## CuInZrSe2S in Cmcm, holes
HSE06 with spin–orbit coupling results
peak τ-scaled power factor σS²/τ at 300 K under the constraint abs(S) ≥ 100 μV K⁻¹: 7.1 ×10¹⁰ W/(m K² s)

## rhombohedral NaNdSe2 in R-3m, #166, electron carriers
HSE06 results
maximum power factor divided by relaxation time at 300 K: 11 ×10¹⁰ W/(m K² s)
maximum power factor divided by relaxation time at 600 K: 31 ×10¹⁰ W/(m K² s)
maximum power factor divided by relaxation time at 900 K: 56 ×10¹⁰ W/(m K² s)

## tetragonal AgGaSnTe4 in I-4, #82, p-type carriers
HSE06 with spin–orbit coupling results
maximum power factor divided by relaxation time at 300 K: 5.7 ×10¹⁰ W/(m K² s)
maximum power factor divided by relaxation time at 600 K: 19 ×10¹⁰ W/(m K² s)
maximum power factor divided by relaxation time at 900 K: 34 ×10¹⁰ W/(m K² s)

## Ba2Zn2O2TeSe in P3m1, electrons
HSE06 with spin–orbit coupling results
maximum power factor divided by relaxation time at 300 K: 3.3 ×10¹⁰ W/(m K² s)
maximum power factor divided by relaxation time at 600 K: 8.0 ×10¹⁰ W/(m K² s)
maximum power factor divided by relaxation time at 900 K: 12 ×10¹⁰ W/(m K² s)

## monoclinic Ag2Al2TeS3 in C2, #5, electron carriers
r2SCAN with spin–orbit coupling results
maximum power factor divided by relaxation time at 300 K: 1.9 ×10¹⁰ W/(m K² s)
maximum power factor divided by relaxation time at 600 K: 5.3 ×10¹⁰ W/(m K² s)
maximum power factor divided by relaxation time at 900 K: 9.5 ×10¹⁰ W/(m K² s)

## tetragonal Sr3Sc2O6 in I4/mmm, #139, p-type carriers
HSE06 with spin–orbit coupling results
maximum power factor divided by relaxation time at 300 K: 6.0 ×10¹⁰ W/(m K² s)
maximum power factor divided by relaxation time at 600 K: 15 ×10¹⁰ W/(m K² s)
maximum power factor divided by relaxation time at 900 K: 29 ×10¹⁰ W/(m K² s)

## orthorhombic La4O4Se2S in Amm2, #38, electron carriers
HSE06 with spin–orbit coupling results
maximum power factor divided by relaxation time at 300 K: 12 ×10¹⁰ W/(m K² s)
maximum power factor divided by relaxation time at 600 K: 35 ×10¹⁰ W/(m K² s)
maximum power factor divided by relaxation time at 900 K: 58 ×10¹⁰ W/(m K² s)

## PdSO4 in C2/c, electrons
r2SCAN with spin–orbit coupling results
remark: The undoped crystal's own electrons and holes change the coefficient by 10 μV/K or more up to 10¹⁸ per cm³ at 900 K, and the second set's often at heavier doping and lower temperature too. Those values hang on the gap, and on giving electrons and holes the same relaxation time. r2SCAN usually makes a gap too narrow. HSE06 gives these bands a gap of 3.15 eV
maximum power factor divided by relaxation time at 300 K: 8.4 ×10¹⁰ W/(m K² s)
maximum power factor divided by relaxation time at 600 K: 15 ×10¹⁰ W/(m K² s)
maximum power factor divided by relaxation time at 900 K: 17 ×10¹⁰ W/(m K² s)